crystal & space group & case & method & result & expt. \\
\hline
LuZrO$_3$I & C2/m, no. 12 & - & optB86b-vdW & volume 17.9 Å³/atom & - \\
cubic lithium antimonide & - & - & GGA-PBE & density 3.37 g/cm³; cohesive energy 2.52 eV/atom & density 3.29 g/cm³ (β) \\
NaIr(SO$_4$)$_2$ & P$\bar{3}$, no. 147 & - & r²SCAN & density 4.64 g/cm³; energy above competing phases 26 meV/atom; cohesive energy 4.42 eV/atom & - \\
Tl2MnSe2 & C2/m & - & HSE & calculated least direct gap 1.68 eV & - \\
Sb$_2$OS$_2$ (antimony oxysulfide) & P$\bar{1}$, no. 2 & - & r2SCAN+D4 & formation energy -0.65 eV/atom & - \\
K$_2$PtAs$_2$S$_6$ & P$\bar{3}$, no. 147 & - & HSE & calculated band gap 1.56 eV & - \\
H|Si1Ge2Si1|CH3 at +1.6% strain with 21×10¹² electrons per cm² & - & - & r²SCAN & Stark shift of the gap -17 meV; gate voltage 2.66 V; capacitance-equivalent thickness 1.70 nm & - \\
Ho2Pd2SbTe & P-4m2 & - & r²SCAN & volume 23.6 Å³/atom & - \\
MnFe$_3$N & P4/mmm, no. 123 & - & r²SCAN & volume 11.2 Å³/atom & - \\
NiVN & P4/nmm, no. 129 & - & r²SCAN & density 7.25 g/cm³; energy above competing phases 202 meV/atom; cohesive energy 5.41 eV/atom; states at Fermi level 0.62 per eV per atom & - \\
Cs$_2$Se$_5$ & P2$_1$2$_1$2$_1$, no. 19 & no spin & r2SCAN+rVV10 & density 4.24 g/cm³; cohesive energy 2.87 eV/atom & - \\
Pd$_2$AgH$_2$ & I4/mmm, no. 139 & - & isotropic Eliashberg theory in r2SCAN & superconducting temperature by isotropic Eliashberg theory 0.0 K & - \\
Li$_2$MnN$_2$ & P$\bar{3}$m1, no. 164 & - & GGA-PBEsol & largest spin moment on one atom 2.525 μB & - \\
PtAgCu2 & I-4m2 & - & MACE-MPA-0 (machine-learned potential) & lowest optical phonon at the zone centre (negative if imaginary) 116.8 cm⁻¹ & - \\
CeIrB & P2$_1$2$_1$2$_1$, no. 19 & - & r²SCAN & density 11.36 g/cm³; energy above competing phases 74 meV/atom; cohesive energy 6.49 eV/atom; states at Fermi level 1.10 per eV per atom & - \\
Re7CoN2 & Pmm2 & - & r²SCAN & formation energy -0.01 eV/atom & - \\